DFT results

r2SCAN gives CuBe2GaSe4 [I-42m] a constant-volume temperature coefficient of the bandgap at 300 K of -0.36 meV/K, a band gap ZPR at fixed lattice parameters of -96 meV and an electron-phonon renormalization of the band gap at 300 K (fixed lattice) of -165 meV. r2SCAN predicts that Ge2 Li1 N3 [Cmc21] has a thermal expansion contribution to the band gap temperature coefficient at 300 K of -0.13 meV/K, a thermal-expansion term of the zero-point band-gap renormalisation of -65 meV and a lattice-expansion term of the band-gap renormalisation at 300 K of -82 meV. r2SCAN predicts that Cd1 Mg1 Te4 Zn2 [I-42m] has a thermal expansion contribution to the band gap temperature coefficient at 300 K of -0.08 meV/K, a thermal-expansion term of the zero-point band-gap renormalisation of -16 meV and a lattice-expansion term of the band-gap renormalisation at 300 K of -29 meV. r2SCAN gives β-NaFeO2-type MgSiN2 a constant-volume temperature coefficient of the bandgap at 300 K of -0.47 meV/K, a band gap ZPR at fixed lattice parameters of -424 meV and an electron-phonon renormalization of the band gap at 300 K (fixed lattice) of -492 meV. r2SCAN gives Al1 N1 [F-43m] a slope of E_g(T) at T = 300 K of -0.35 meV/K, an energy gap shift due to zero-point motion of -360 meV, a band gap renormalization at 300 K of -413 meV, a change in band gap from 0 to 300 K of -53 meV and an average electronic contribution to the dielectric constant of 4.30. In the lab, Al1 N1 (F-43m) shows an electronic permittivity of 4.2 (zinc blende). r2SCAN predicts that Fe1 Ga3 [P42/mnm] has a constant-volume temperature coefficient of the bandgap at 300 K of -0.40 meV/K, a band gap ZPR at fixed lattice parameters of -77 meV and an electron-phonon renormalization of the band gap at 300 K (fixed lattice) of -158 meV.